First-principles data

DFT-r2SCAN run on tetragonal Ca₂AuSn (space group P4/mmm) finished: energy of formation = -0.77 eV/atom
DFT-r2SCAN run on SnWO5 (space group C2) finished: energy of formation = -2.03 eV/atom
DFT-r2SCAN run on tetragonal Ti₂NiPtCu₂Al₂ (space group P4̄m2) finished: energy of formation = -0.63 eV/atom
rev-vdW-DF2 run on trigonal LaAlSi₂ (space group P3̄m1) finished: energy of formation = -0.51 eV/atom
DFT-r2SCAN run on hexagonal Zr₂FeGa₃ (space group P6₃/mmc) finished: energy of formation = -0.52 eV/atom
RPA@r²SCAN run on orthorhombic Nb₂Co (space group Fmmm) (remark: doubtful: it includes the strain energy of another functional's geometry) finished: energy of formation = 0.03 eV/atom
DFT-r2SCAN run on rhombohedral Ce₂Cu₅Zn₂ (space group R3̄m) finished: energy of formation = -0.17 eV/atom
r²SCAN+rVV10 run on rhombohedral Ti₇Sn₄ (space group R3̄m) finished: energy of formation = -0.39 eV/atom